First-principles data

Y-Ni-Ru-Ga compound Y₂Ni₃RuGa₄ (P4̄m2)
functional: r2SCAN
states at the Fermi level per eV per atom of its element (Y 4d): 0.65
states at the Fermi level per eV per atom of its element (Ni 3d): 0.41
states at the Fermi level per eV per atom of its element (Ru 4d): 0.51
states at the Fermi level per eV per atom of its element (Ga 4s): 0.037
states at the Fermi level per eV per atom of its element (Ga 4p): 0.36

Sc-Pt-Ga compound ScPtGa₄ (Cmcm)
functional: r2SCAN
states at the Fermi level per eV per atom of its element (Sc 3d): 0.53
states at the Fermi level per eV per atom of its element (Pt 5d): 0.14
states at the Fermi level per eV per atom of its element (Ga 4s): 0.039
states at the Fermi level per eV per atom of its element (Ga 4p): 0.17